First-principles data

monoclinic Ba1 F5 V1 (C2/c) by r2SCAN+U => field gradient Vzz (Ba) 2.05 ×10²¹ V/m², field gradient's asymmetry (Ba) 0.89, quadrupole coupling size (Ba) 11.7 MHz, highest NQR line (Ba) 6.58 MHz, field gradient Vzz (V) 5.62 ×10²¹ V/m², field gradient's asymmetry (V) 0.96
CaMg14Si (Amm2) by r²SCAN => field gradient Vzz (Ca) 0.94 ×10²¹ V/m², field gradient's asymmetry (Ca) 0.88, quadrupole coupling size (Ca) 0.924 MHz, highest NQR line (Ca) 0.182 MHz, field gradient Vzz (Si) -3.67 ×10²¹ V/m², field gradient's asymmetry (Si) 0.59
hexagonal Ga1 Hf4 In1 P2 (P-6m2) by r²SCAN => field gradient Vzz (In) -21.9 ×10²¹ V/m², field gradient's asymmetry (In) 0.00, quadrupole coupling size (In) 408 MHz, highest NQR line (In) 68.0 MHz, field gradient Vzz (Ga) -12.9 ×10²¹ V/m², field gradient's asymmetry (Ga) 0.00
orthorhombic Ni1 Rh1 Sn2 (Pnnm) by r²SCAN => field gradient Vzz (Ni) -4.83 ×10²¹ V/m², field gradient's asymmetry (Ni) 0.09, quadrupole coupling size (Ni) 18.9 MHz, highest NQR line (Ni) 9.48 MHz, field gradient Vzz (Rh) -7.98 ×10²¹ V/m², field gradient's asymmetry (Rh) 0.49
trigonal As1 Cr1 O6 Rh1 (P-31c) by r2SCAN+U => field gradient Vzz (Cr) 1.88 ×10²¹ V/m², field gradient's asymmetry (Cr) 0.00, quadrupole coupling size (Cr) 6.83 MHz, highest NQR line (Cr) 3.42 MHz, field gradient Vzz (Rh) 3.72 ×10²¹ V/m², field gradient's asymmetry (Rh) 0.00
tetragonal C1 Co1 Y2 Zn1 (P4/mmm) by r²SCAN => field gradient Vzz (Y) -14.7 ×10²¹ V/m², field gradient's asymmetry (Y) 0.35, field gradient Vzz (Co) -8.44 ×10²¹ V/m², field gradient's asymmetry (Co) 0.00, quadrupole coupling size (Co) 85.7 MHz, highest NQR line (Co) 18.4 MHz
rhombohedral Co2 Fe1 Ge1 O6 (R3) by r2SCAN+U => field gradient Vzz (Fe) 1.42 ×10²¹ V/m², field gradient's asymmetry (Fe) 0.00, field gradient Vzz (Ge) 1.83 ×10²¹ V/m², field gradient's asymmetry (Ge) 0.00, quadrupole coupling size (Ge) 8.68 MHz, highest NQR line (Ge) 1.45 MHz
Zr2Rh4Pd2B (I4/mmm) by r²SCAN => field gradient Vzz (Pd) -3.83 ×10²¹ V/m², field gradient's asymmetry (Pd) 0.00, quadrupole coupling size (Pd) 61.2 MHz, highest NQR line (Pd) 18.4 MHz, field gradient Vzz (B) 0.56 ×10²¹ V/m², field gradient's asymmetry (B) 0.00
tetragonal Al1 Ir1 Mn1 Ti1 (I-4m2) by r²SCAN => field gradient Vzz (Ti) 0.40 ×10²¹ V/m², field gradient's asymmetry (Ti) 0.96, quadrupole coupling size (Ti) 2.39 MHz, highest NQR line (Ti) 0.462 MHz, field gradient's asymmetry (Mn) 0.00
tetragonal F1 La1 P1 Rh1 (P4/nmm) by r²SCAN => field gradient Vzz (P) -3.25 ×10²¹ V/m², field gradient's asymmetry (P) 0.00, field gradient Vzz (F) 1.77 ×10²¹ V/m², field gradient's asymmetry (F) 0.00
orthorhombic Ba2 F6 Ni1 (Cmce) by r2SCAN+U => field gradient Vzz (Ba) -0.91 ×10²¹ V/m², field gradient's asymmetry (Ba) 0.69, quadrupole coupling size (Ba) 5.22 MHz, highest NQR line (Ba) 2.81 MHz, field gradient Vzz (Ni) 19.0 ×10²¹ V/m², field gradient's asymmetry (Ni) 0.00
tetragonal B1 Ca1 Pd2 Rh1 (P4/mmm) by r²SCAN => field gradient Vzz (Ca) 0.92 ×10²¹ V/m², field gradient's asymmetry (Ca) 0.00, quadrupole coupling size (Ca) 0.904 MHz, highest NQR line (Ca) 0.194 MHz, field gradient Vzz (Rh) -1.10 ×10²¹ V/m², field gradient's asymmetry (Rh) 0.00
triclinic C<sub>17</sub>H<sub>19</sub>N (P-1) by r2SCAN+rVV10 => field gradient Vzz (N) -10.4 ×10²¹ V/m², field gradient's asymmetry (N) 0.14, quadrupole coupling size (N) 5.13 MHz, highest NQR line (N) 4.02 MHz
Ti2Ni4Al3 (P-3m1) by r²SCAN => field gradient Vzz (Ti) 0.05 ×10²¹ V/m², field gradient's asymmetry (Ti) 0.00, quadrupole coupling size (Ti) 0.301 MHz, highest NQR line (Ti) 0.064 MHz
monoclinic B2 F8 V1 (C2/c) by r2SCAN+U => field gradient Vzz (V) 0.41 ×10²¹ V/m², field gradient's asymmetry (V) 0.38, quadrupole coupling size (V) 0.521 MHz, highest NQR line (V) 0.110 MHz, field gradient Vzz (B) -0.77 ×10²¹ V/m², field gradient's asymmetry (B) 0.26
monoclinic Au2 La8 Pd1 (C2/m) by r²SCAN => field gradient Vzz (Pd) 4.80 ×10²¹ V/m², field gradient's asymmetry (Pd) 0.83, quadrupole coupling size (Pd) 76.6 MHz, highest NQR line (Pd) 20.8 MHz
trigonal P4 Pd2 Sr3 Zn2 (P-3m1) by r²SCAN => field gradient Vzz (Zn) 0.61 ×10²¹ V/m², field gradient's asymmetry (Zn) 0.00, quadrupole coupling size (Zn) 1.80 MHz, highest NQR line (Zn) 0.539 MHz
SrLaAlS4 (P21/m) by r²SCAN => field gradient Vzz (Sr) -3.44 ×10²¹ V/m², field gradient's asymmetry (Sr) 0.50, quadrupole coupling size (Sr) 25.3 MHz, highest NQR line (Sr) 4.14 MHz, field gradient Vzz (La) 10.4 ×10²¹ V/m², field gradient's asymmetry (La) 0.97
orthorhombic Ag2 F3 Rb1 (Pmmn) by r²SCAN => field gradient Vzz (Rb) 1.15 ×10²¹ V/m², field gradient's asymmetry (Rb) 0.27, quadrupole coupling size (Rb) 3.71 MHz, highest NQR line (Rb) 1.88 MHz, field gradient Vzz (Ag) 9.70 ×10²¹ V/m², field gradient's asymmetry (Ag) 0.21
Sr2Ag5Zn12 (R-3m) by r²SCAN => field gradient Vzz (Sr) 0.39 ×10²¹ V/m², field gradient's asymmetry (Sr) 0.00, quadrupole coupling size (Sr) 2.84 MHz, highest NQR line (Sr) 0.474 MHz
monoclinic Cr2 Eu5 O12 (C2/m) by r²SCAN => field gradient Vzz (Cr) 1.02 ×10²¹ V/m², field gradient's asymmetry (Cr) 0.39, quadrupole coupling size (Cr) 3.72 MHz, highest NQR line (Cr) 1.90 MHz
tetragonal Al2 Cu1 Fe1 Pt2 Ti2 (P-4m2) by r²SCAN => field gradient Vzz (Ti) -1.16 ×10²¹ V/m², field gradient's asymmetry (Ti) 0.93, quadrupole coupling size (Ti) 6.95 MHz, highest NQR line (Ti) 1.35 MHz, field gradient Vzz (Fe) 0.52 ×10²¹ V/m², field gradient's asymmetry (Fe) 0.00
trigonal B2 Br8 Cs1 Rb1 (P-3) by r2SCAN+rVV10 => field gradient Vzz (Cs) 3.67 ×10²¹ V/m², field gradient's asymmetry (Cs) 0.00, quadrupole coupling size (Cs) 0.304 MHz, highest NQR line (Cs) 0.065 MHz, field gradient Vzz (Rb) -1.13 ×10²¹ V/m², field gradient's asymmetry (Rb) 0.00
Sc6GaSb2 (P-62m) by r²SCAN => field gradient Vzz (Ga) -7.36 ×10²¹ V/m², field gradient's asymmetry (Ga) 0.00, quadrupole coupling size (Ga) 30.4 MHz, highest NQR line (Ga) 15.2 MHz, field gradient Vzz (Sb) 1.40 ×10²¹ V/m², field gradient's asymmetry (Sb) 0.00